At the DFT-r2SCAN level, LaMgPd2Al in P4/nmm shows an energy above hull of 18 meV/atom, a cohesive energy of 4.26 eV/atom, a states at Fermi level of 0.59 per eV per atom, an unenhanced Sommerfeld coefficient of 6.95 mJ/(mol K²) and a density of 6.45 g/cm³.
At the DFT-r2SCAN level, Y$_{2}$Pd$_{3}$ZnGa$_{4}$ in P$\bar{4}$m2, tetragonal shows an energy above hull of 47 meV/atom, a cohesive energy of 4.09 eV/atom, a states at Fermi level of 0.55 per eV per atom, an unenhanced Sommerfeld coefficient of 12.9 mJ/(mol K²) and a density of 7.64 g/cm³.
According to DFT-r2SCAN, CaRhN in P4/mmm, tetragonal has an energy above hull of 0.0 meV/atom, a cohesive energy of 4.82 eV/atom, a states at Fermi level of 0.39 per eV per atom, an unenhanced Sommerfeld coefficient of 2.79 mJ/(mol K²) and a density of 5.40 g/cm³.
At the r2SCAN+rVV10 level, La2SnAs4 in P-4m2 shows an energy above hull of 121 meV/atom, a cohesive energy of 4.42 eV/atom, a states at Fermi level of 0.25 per eV per atom, an unenhanced Sommerfeld coefficient of 4.13 mJ/(mol K²), a density of 6.34 g/cm³ and a formation energy with spin-orbit coupling of -0.967 eV/atom.
At the DFT-r2SCAN level, TaNb2Pd8 in C2/m shows an energy above hull of 77 meV/atom, a cohesive energy of 5.25 eV/atom, a states at Fermi level of 0.69 per eV per atom, an unenhanced Sommerfeld coefficient of 18.0 mJ/(mol K²), a density of 11.85 g/cm³ and a formation energy with spin-orbit coupling of -0.377 eV/atom.
According to DFT-r2SCAN, PdGaSn3 in C2/m has an energy above hull of 158 meV/atom, a cohesive energy of 3.45 eV/atom, a states at Fermi level of 0.31 per eV per atom, an unenhanced Sommerfeld coefficient of 3.65 mJ/(mol K²), a density of 7.63 g/cm³ and a formation energy with spin-orbit coupling of -0.100 eV/atom.
At the DFT-r2SCAN level, CaIrInSn in C2/m, monoclinic shows an energy above hull of 0.0 meV/atom, a cohesive energy of 4.32 eV/atom, a states at Fermi level of 0.41 per eV per atom, an unenhanced Sommerfeld coefficient of 3.84 mJ/(mol K²), a density of 8.64 g/cm³ and a formation energy with spin-orbit coupling of -0.596 eV/atom.
According to DFT-r2SCAN, SrLa$_{3}$Zn$_{2}$ in P4/mmm, tetragonal has an energy above hull of 41 meV/atom, a cohesive energy of 2.94 eV/atom, a states at Fermi level of 0.53 per eV per atom, an unenhanced Sommerfeld coefficient of 7.56 mJ/(mol K²) and a density of 5.30 g/cm³.